GGA-PBEsol predicts that CuV7 in Im-3m, #229 has a Poisson's ratio (Hill average) of 0.370, a longitudinal speed of sound in a polycrystal of 6.274 km/s, a transverse speed of sound in a polycrystal of 2.848 km/s and an elastic Debye temperature of 409.8 K.
HSE gives NiRhSrBaO6 in F-43m, #216 a Poisson's ratio (Hill average) of 0.292, a longitudinal speed of sound in a polycrystal of 6.026 km/s, a transverse speed of sound in a polycrystal of 3.265 km/s and an elastic Debye temperature of 469.1 K.